| crystal | symmetry | functional | remark | magnetic moment per formula unit [μB] |
|---|---|---|---|---|
| Zr6Ti7B16 | No. 71 | DFT (r2SCAN) | - | 0.89 |
| PbMoF5 | No. 38 | DFT (r2SCAN) | - | 0.00 |
| BaCu2GeS4 | P3121 | r2SCAN+rVV10 | - | 0.00 |
| thallous arsenate (Tl3AsO4) | No. 173 | DFT-PBE | - | 0.00 |
| W2CoPtNi2 | No. 99 | DFT (r2SCAN) | another spin order may be lower | 2.16 |
| Zr4PbC2 | Cmcm | DFT (r2SCAN) | - | 0.00 |
| MgB2C | No. 63 | DFT (r2SCAN) | - | 0.00 |
| RbLaRu2O6 | P4/mmm | optB86b-vdW | another spin order may be lower | 0.60 |
| Pt3Co2 | Cmmm | AM05 | another spin order may be lower | 5.01 |
| Li7Pt2Ag9Sn6 | No. 156 | DFT (r2SCAN) | - | 0.00 |
| Sr2Mg4Si3 | No. 189 | DFT (r2SCAN) | - | 0.00 |
| Cu2O | Pn-3m | DFT (r2SCAN) | - | 0.00 |
| Cu3Co4AuO8 | No. 187 | r2SCAN+U | - | 0.00 |
| LiFeAl2 | No. 225 | DFT (r2SCAN) | - | 0.00 |
| FeIn31O32 | No. 107 | HSEsol | the magnetic order is undecided | 5.00 |
| Be2SbN3 | Cmc21 | hybrid DFT (HSE06) | - | 0.00 |
| chalcopyrite CdGeP2 | I-42d | r2SCAN+rVV10 | - | 0.00 |
| Nb3B2 | No. 127 | DFT (LDA) | - | 0.00 |
| Cu2CoGa | No. 123 | DFT (r2SCAN) | - | 1.7 |
| La2Fe | No. 12 | DFT (r2SCAN) | - | 1.87 |
| LaPrCF | R3m | rSCAN | another spin order may be lower | 2.08 |
| FePd4Ni7 | No. 10 | hybrid DFT (HSE06) | another spin order may be lower | 10.82 |
| MoP | P-6m2 | r2SCAN+rVV10 | - | 0.00 |
| Mn2CrRuO6 | No. 146 | r2SCAN+U | - | 10.0 |
| HfNbMnCo | No. 216 | r2SCAN+rVV10 | - | 1.14 |
| SrMn3O4 | No. 166 | r2SCAN+U | the magnetic order is undecided | 0.00 |
| RbNaP2O6 | No. 5 | DFT (r2SCAN) | - | 0.00 |
| Mo2Cr4Ga3C3 | No. 15 | DFT (r2SCAN) | - | 0.00 |
| TlYSnCl6 | No. 143 | r2SCAN+rVV10 | - | 0.00 |
| V6CoRh | Pm-3 | DFT (r2SCAN) | - | 0.00 |
| MnTi4N5 | P4/nmm | DFT (r2SCAN) | - | 0.00 |
| Bi3Ni3O11 | No. 201 | DFT (r2SCAN) | the magnetic order is undecided | 0.50 |